- Tb5Ge3C (space group P6_3/mcm, No. 193): DFT (r2SCAN) unscreened plasma energy of free electrons 1.85 eV, least unscreened plasma energy over polarisations 1.07 eV, lowest plasmon 15.21 eV, sunlight absorbed by an opaque piece 54 %, daylight through a 10 nm film 29 %, width of hyperbolic range 0.00 eV
- rhombohedral KLaTe2(10-14)/tetragonal CuInS2(101) stack: r²SCAN+rVV10 work of separation 0.679 J/m², shortest distance across 2.76 Å, interface dipole -1.46 eV
- RbBiGeO4 (space group P21/m): DFT (r2SCAN) field gradient Vzz (Rb) -3.10 ×10²¹ V/m², field gradient's asymmetry (Rb) 0.77, quadrupole coupling size (Rb) 10.0 MHz, highest NQR line (Rb) 5.48 MHz, field gradient Vzz (Bi) -41.8 ×10²¹ V/m², field gradient's asymmetry (Bi) 0.06
- YSnGe2 (space group P4/mmm): DFT (r2SCAN) volume 21.9 Å³/atom
- SnGa2K2 (space group I4/mmm, No. 139): DFT (r2SCAN) resistivity times mean free path along worst axis 91.1 ×10⁻¹⁶ Ω m²
- Au2Al (space group P21/m): DFT (r2SCAN) formation energy -0.31 eV/atom [measured: Au2Al (γ): formation enthalpy = -104.7 kJ/mol]
- NbY3O7 (space group C222_1, No. 20): DFT (r2SCAN) (remark: signs depend on the cell's orientation) electrons' part of the Pockels coefficient (r63) 0.01 pm/V, electrons' part of the Pockels coefficient (r41) 0.01 pm/V, electrons' part of the Pockels coefficient (r52) 0.01 pm/V
- LaInBiN (space group R3m): hybrid DFT (HSE06) formation energy -0.68 eV/atom